r²SCAN gives tetragonal Mg4ScRh5 in P4/mmm, tetragonal a unit cell volume (10 atoms) of 151.1 Å³. LAK predicts that cubic NaBrO3 in P2_13, cubic has a unit-cell volume of 291.4 Å³ and a number of formula units Z of 4. CHGNet 0.3.0 (machine-learned potential) gives trigonal Ce2YScO6 in P3m1, trigonal a unit cell volume (Z = 1) of 140.4 Å³ and a volume per atom of 14.04 Å³. GGA-PBEsol gives orthorhombic ZnAlNO in Pmc2_1, orthorhombic a unit cell volume of 88.22 Å³ and a number of formula units Z of 2. GFN1-xTB (tight binding) predicts that monoclinic Ga5P4Sb in Cm, monoclinic has a conventional cell volume of 471.7 Å³ and a number of formula units Z of 2. r²SCAN gives tetragonal Ca2PdH5 in I4mm, tetragonal a cell volume of 177.6 Å³ and a number of formula units Z of 2. r²SCAN predicts that cubic Pt3Ga7 in Im-3m, cubic has a unit-cell volume of 680.8 Å³ and a number of formula units Z of 4. HISS predicts that orthorhombic RuMoCN in Amm2, orthorhombic has a unit cell volume of 157.8 Å³ and a number of atoms in the cell of 16. r²SCAN gives tetragonal MoRh2Zn in P4/mmm, tetragonal a unit-cell volume (4 atoms) of 55.96 Å³. GGA-PBEsol gives tetragonal Pd2Al in I4/mmm, tetragonal a cell volume (Z = 2) of 84.79 Å³. PBE+D3(BJ) gives hexagonal W3MoS8 in P-6m2, hexagonal a unit cell volume of 208.5 Å³ and a number of atoms in the cell of 12. LDA predicts that tetragonal UIr2Ge2 in P4/nmm, tetragonal (remark: not the ground state; doubtful) has a cell volume of 168.8 Å³, a number of atoms in the cell of 10 and a volume per atom of 16.88 Å³.